crystal  space group  system  theory  result
FrBiMnCl6  P312  -  r²SCAN+U+rVV10  formation energy per atom -1.56 eV/atom
N15 Sc14 Th1  I4/m  -  DFT-r2SCAN  K_0 205 GPa
C8H6BrCl3O  P-1  -  DFT-HSE06  theoretical band gap 4.70 eV
Ni2In-type MnFeGe  -  +2% uniaxial strain along [1-100]  MACE-MPA-0 (machine-learned potential)  strain energy 1.945 meV atom⁻¹; σ_uniaxial (tensile > 0) 2.265 GPa
ordered Hf0.5Ti0.5Ru  P4/mmm  -  DFT (LDA)  DOS within ~0.2 eV of E_F 0.257 states/eV per atom
Co2 Hf3 Rh1  P4/mmm  -  DFT-r2SCAN  J_s 0.30 T; spin polarization P at the Fermi energy 41 %
cadmium phosphorus triselenide  R-3  -  PBEsol, with HSE06's band energies  acoustic phonon contribution to electron resistivity (to the nearest 5%) 0.00 %; electron momentum scattering time 28 fs; electron mobility along the highest-mobility axis (full matrix elements) 290 cm2/V·s; absolute value of the Seebeck coefficient S at n = 10¹⁸ cm⁻³ (n-type, same model) 320 μV K⁻¹; conduction-band density-of-states mass from the HSE06 band structure 0.27 m₀; μ_n (basal plane) 290 cm2/V·s
Cu3 Ta1  P4/mmm  -  DFT-r2SCAN  K_0 170 GPa